DFT results

1. Y2AlInN4 [R3m]: DFT-PBEsol volume of the conventional unit cell (hexagonal axes) 297.2 Å³, number of atoms in the cell 24
2. Pb2BrCl3 [Pmc21]: r2SCAN+rVV10 volume of the conventional unit cell 329.2 Å³, number of formula units Z 2
3. Fr₂TlScCl₆ [Fm3̄m, cubic]: HSEsol volume of the conventional unit cell 1331 Å³, number of formula units Z 4, volume per atom 33.27 Å³
4. NaGaGeSe₄ [I4̄, tetragonal]: DFT-r2SCAN volume of the conventional unit cell (Z = 2) 382.6 Å³, volume per atom 27.33 Å³
5. Hf2TaTe6 [C2/m]: rev-vdW-DF2 volume of the conventional unit cell (18 atoms) 514.9 Å³
6. Sr2Pt2Si5Ge [Amm2]: DFT-r2SCAN volume of the conventional unit cell 377.2 Å³, number of atoms in the cell 20
7. CaMgAu2Sn [F222]: DFT-r2SCAN volume of the conventional unit cell (Z = 4) 459.5 Å³
8. NiAs-type magnesium selenide: r2SCAN+rVV10 volume of the conventional unit cell 81.40 Å³, number of atoms in the cell 4, volume per atom 20.35 Å³
9. CsCrCl₃ (cesium chromium trichloride) [P2₁/c, monoclinic]: r2SCAN+rVV10 volume of the conventional unit cell 563.2 Å³, number of formula units Z 4
10. SrMg₈Al₄ [I4/mmm, tetragonal]: DFT-r2SCAN volume of the conventional unit cell 570.2 Å³, number of formula units Z 2
11. RbLiPdCl₆ [P312, trigonal]: r2SCAN+rVV10 volume of the conventional unit cell 247.2 Å³, number of formula units Z 1, volume per atom 27.47 Å³
12. Pd [Fm-3m]: DFT-PBE volume of the conventional unit cell (4 atoms) 61.39 Å³, volume per atom 15.35 Å³
13. KMnBi [P4/nmm, tetragonal]: DFT-PBE volume of the conventional unit cell (6 atoms) 186.3 Å³
14. C₂HgN₂Se₂ [P2₁/c, monoclinic]: r2SCAN+D3(BJ) volume of the conventional unit cell (Z = 2) 297.5 Å³
15. rutile zinc fluoride: MACE-MPA-0 (a learned potential that was trained on PBE), at its own relaxed structure and not DFT's volume of the conventional unit cell 73.68 Å³, number of atoms in the cell 6
16. spinel cobalt manganite: r2SCAN+U volume of the conventional unit cell 305.2 Å³, number of formula units Z 4
17. Ba₂Pt₆SiAs [R3̄m, rhombohedral]: DFT-PBEsol volume of the conventional unit cell (hexagonal axes, 30 atoms) 624.8 Å³
18. WBe6Al2C6 [R-3]: DFT-r2SCAN volume of the conventional unit cell (hexagonal axes) 357.8 Å³, number of formula units Z 3
19. Na₃AuSe₂ [R3̄c, rhombohedral]: r2SCAN+rVV10 volume of the conventional unit cell (hexagonal axes, 36 atoms) 907.9 Å³
20. Ta₃W₂Mo [Cmmm, orthorhombic]: r2SCAN+SOC volume of the conventional unit cell 401.4 Å³, number of formula units Z 4
21. Ba₂Bi₂OSe₄ [P2₁/m, monoclinic]: DFT-r2SCAN volume of the conventional unit cell 530.3 Å³, number of formula units Z 2
22. Zr3AlN [Cmcm]: MS-PBEl volume of the conventional unit cell 351.1 Å³, number of atoms in the cell 20
23. FeAgAl2 [P4/mmm]: DFT-r2SCAN volume of the conventional unit cell (36 atoms) 497.2 Å³
24. YMgNS [R3̄m, rhombohedral]: r2SCAN+D3(BJ) volume of the conventional unit cell (hexagonal axes) 432.0 Å³, number of formula units Z 6